Computed values

## triclinic ScPSe₄ (space group P-1, triclinic), free carriers (electrons)
HSE06+SOC results
highest power factor over relaxation time (300 K): 7.1 ×10¹⁰ W/(m K² s)
highest power factor over relaxation time (600 K): 15 ×10¹⁰ W/(m K² s)
highest power factor over relaxation time (900 K): 21 ×10¹⁰ W/(m K² s)

## orthorhombic MgNi₂Ge (space group Cmcm, orthorhombic)
r2SCAN results
plasma frequency: 4.20 eV
rms Fermi velocity: 5.37 ×10⁵ m/s
resistivity times mean free path: 16.3 ×10⁻¹⁶ Ω m²
lowest plasma frequency: 3.26 eV
highest plasma frequency: 5.15 eV
resistivity times mean free path along best axis: 11.3 ×10⁻¹⁶ Ω m²

## monoclinic AgTiVO₅ (space group C2/c, monoclinic), free carriers (electrons)
r2SCAN+SOC results
highest power factor over relaxation time (with a coefficient of at least 100 microvolt per K, 300 K): 7.8 ×10¹⁰ W/(m K² s)

## orthorhombic Zr₂AlSi (space group Amm2, orthorhombic)
r2SCAN results
interband ε2 (3 eV): 14
interband ε2 (5 eV): 9.1

## double perovskite La₂NiRuO₆
r2SCAN+U results
Curie temperature: 76 K
mean field temperature: 103 K
Curie Weiss temperature: -80 K
magnon bandwidth: 38 meV

## tetragonal LuB₂C₂ (space group P4/mbm, tetragonal), positive charge carriers (holes)
HSE06+SOC results
Seebeck coefficient at 300 K (doping 1e+18 per cm³): -4 μV/K
Seebeck coefficient at 300 K (doping 1e+19 per cm³): -4 μV/K
Seebeck coefficient at 300 K (doping 1e+20 per cm³): -4 μV/K
Seebeck coefficient at 300 K (doping 1e+21 per cm³): -4 μV/K

## Ni6AlSi (space group P4/mmm)
HSE06 results
remark: doubtful
lowest optical phonon at the zone centre (negative if imaginary): 151.9 cm⁻¹

## CaSi2O5 (space group P-1)
an estimate of Ce³⁺'s light (r2SCAN+U ΔSCF and a learned potential's force constants) results
estimated Stokes shift of Ce³⁺: 0.30 eV
estimated width of each of Ce³⁺'s two emission bands at 300 K: 228 meV

## orthorhombic CaGdNi₂Zn (space group Imm2, orthorhombic)
r2SCAN results
states at the Fermi level per eV per atom of its element (Ca 3d): 0.29
states at the Fermi level per eV per atom of its element (Gd 5d): 0.62
states at the Fermi level per eV per atom of its element (Gd 4f): 0.024
states at the Fermi level per eV per atom of its element (Ni 3d): 0.26
states at the Fermi level per eV per atom of its element (Zn 3d): 0.008

## cubic Zr₃NbC₄ (space group Pm-3m, cubic)
PBEsol+DMFT at 600 K with a fixed double counting results
magnetic ions' share of the states at the poorer edge of the gap by DMFT, taken as 0 if there is no gap or a wide band sets it: 0.00 %

## tetragonal La₂ScIn (space group I4/mmm, tetragonal)
r2SCAN results
quadrupole coupling size (Sc): 4.81 MHz
highest NQR line (Sc): 1.03 MHz
field gradient Vzz (In): 2.84 ×10²¹ V/m²
field gradient's asymmetry (In): 0.00
quadrupole coupling size (In): 52.9 MHz
highest NQR line (In): 8.82 MHz

## Sr2Zn7Ga (space group P-4m2)
r2SCAN results
field gradient Vzz (Sr): 1.66 ×10²¹ V/m²
field gradient's asymmetry (Sr): 0.40
quadrupole coupling size (Sr): 12.3 MHz
highest NQR line (Sr): 2.02 MHz
field gradient Vzz (Ga): -3.59 ×10²¹ V/m²
field gradient's asymmetry (Ga): 0.00